Simulation summary

At the r2SCAN+D4 level, corundum-type In2S3 shows a volume of the conventional unit cell (hexagonal axes) of 662.4 Å³, a number of formula units Z of 6 and a volume per atom of 22.08 Å³.
At the r2SCAN level, BaGeSi3O9 (Ama2) shows a volume of the conventional unit cell of 711.2 Å³, a number of atoms in the cell of 56 and a volume per atom of 12.70 Å³.
At the r2SCAN level, Hf2Ni6Be11 (R-3m) shows a volume of the conventional unit cell (hexagonal axes) of 566.6 Å³, a number of atoms in the cell of 57 and a volume per atom of 9.940 Å³.
According to r2SCAN+rVV10, α-YSF has a volume of the conventional unit cell (Z = 2) of 96.30 Å³.
According to r2SCAN+U, UO2(OH) (I4/m) has a volume of the conventional unit cell of 591.2 Å³ and a number of atoms in the cell of 40.
At the vdW-DF-C09 level, In2S (Cmcm) shows a volume of the conventional unit cell of 296.7 Å³ and a number of formula units Z of 4.
At the PET-OMat-S (machine-learned potential) level, ZnHfN2 (R-3m) shows a volume of the conventional unit cell (hexagonal axes, 12 atoms) of 167.8 Å³.
At the HSE06 level, NaLiCu2Te2 (P4mm) shows a volume of the conventional unit cell of 129.4 Å³ and a number of atoms in the cell of 6.